{"formula": "Al4GaP5", "sg": "I-4, #82", "xc": "r2SCAN", "conventional cell volume [Å³]": 410.1, "number of formula units Z": 2}
{"formula": "Cu5U", "sg": "F-43m, #216", "xc": "PBE", "unit cell volume [Å³]": 350.9, "number of formula units Z": 4, "volume per atom [Å³]": 14.62}
{"formula": "FeMnSe2I", "sg": "P-1, #2", "xc": "r²SCAN+rVV10", "volume of the unit cell [Å³]": 985.6, "number of atoms in the cell": 40, "volume per atom [Å³]": 24.64}
{"formula": "Al2S3", "sg": "Pna21, #33", "xc": "r2SCAN", "volume of the unit cell (Z = 8) [Å³]": 730.0, "volume per atom [Å³]": 18.25}
{"formula": "CoMn3B4", "sg": "Cmc21, #36", "xc": "r2SCAN", "unit cell volume [Å³]": 263.4, "number of formula units Z": 4}
{"formula": "Cd4Ag3", "sg": "Immm, #71", "xc": "r2SCAN", "unit-cell volume (Z = 2) [Å³]": 266.6}
{"formula": "Re3InTe4Br2", "sg": "C2/m, #12", "xc": "r²SCAN+rVV10", "cell volume V [Å³]": 1108, "number of atoms in the cell": 40, "volume per atom [Å³]": 27.70}
{"formula": "MnMgF4", "sg": "C2/c, #15", "xc": "HSE06", "volume of the unit cell [Å³]": 278.4, "number of formula units Z": 4, "volume per atom [Å³]": 11.60}
{"formula": "RhRuP", "sg": "F-43m, #216", "xc": "MS0", "volume of the conventional unit cell (Z = 4) [Å³]": 165.8}
{"formula": "IrCdKH6", "sg": "F-43m, #216", "xc": "r2SCAN", "conventional cell volume (Z = 4) [Å³]": 386.1}
{"formula": "WFeCl6", "sg": "C2/c, #15", "xc": "r²SCAN+U+rVV10", "unit-cell volume [Å³]": 772.5, "number of atoms in the cell": 32}
{"formula": "AlScO3", "sg": "R3c, #161", "xc": "PBEsol", "volume of the conventional unit cell (hexagonal axes, 30 atoms) [Å³]": 292.7}
{"formula": "α-Al2O3", "xc": "HSE06", "unit cell volume (hexagonal axes) [Å³]": 253.8, "number of atoms in the cell": 30, "volume per atom [Å³]": 8.460}
{"formula": "VSnO4", "sg": "Cmmm, #65", "xc": "r²SCAN+U", "unit cell volume [Å³]": 131.3, "number of formula units Z": 2}
{"formula": "SrScAgSe3", "sg": "Cmcm", "xc": "r²SCAN+D3(BJ)-ATM", "unit cell volume (24 atoms) [Å³]": 569.3}
{"formula": "Au2TiSc", "sg": "Pmma, #51", "xc": "HSE06", "remark": "doubtful: the cell isn't fully relaxed", "cell volume V [Å³]": 146.2, "number of atoms in the cell": 8}
{"formula": "Sn2LaNaO6", "sg": "Fm-3m, #225", "xc": "MACE-MPA-0 (machine-learned potential)", "conventional cell volume [Å³]": 539.2, "number of formula units Z": 4, "volume per atom [Å³]": 13.48}
{"formula": "TiF2Br2", "sg": "Cmmm, #65", "xc": "PBE+D3(BJ)", "cell volume [Å³]": 246.2, "number of formula units Z": 2}
{"formula": "Zn3Rh2Ni", "sg": "P-3m1, #164", "xc": "r²SCAN+rVV10", "cell volume [Å³]": 151.6, "number of atoms in the cell": 12}
{"formula": "AgMgCsSe2", "sg": "Cmme, #67", "xc": "optPBE-vdW", "conventional cell volume (Z = 4) [Å³]": 622.6}
{"formula": "CuPt5Mn2", "sg": "Cmmm, #65", "xc": "r2SCAN", "cell volume V (16 atoms) [Å³]": 232.6}
{"formula": "CdMgO2", "sg": "R-3m, #166", "xc": "MACE-MPA-0 (machine-learned potential)", "cell volume (hexagonal axes) [Å³]": 138.9, "number of formula units Z": 3}
{"formula": "SnAg2", "sg": "P-3m1, #164", "xc": "r²SCAN+rVV10", "unit cell volume (Z = 1) [Å³]": 59.52, "volume per atom [Å³]": 19.84}
{"formula": "InMgSr", "sg": "C2/m, #12", "xc": "r2SCAN", "volume of the conventional unit cell [Å³]": 370.8, "number of formula units Z": 4}